Within r²SCAN, Ir2RuV (space group Ama2, #40) is found to have an average volume per atom of 13.7 Å3/atom.

Within HSE06, monoclinic Cu2GeS3 (space group Cc) (-0.75% biaxial strain in the (001) plane) is found to have an average volume per atom of 18.4 Å3/atom.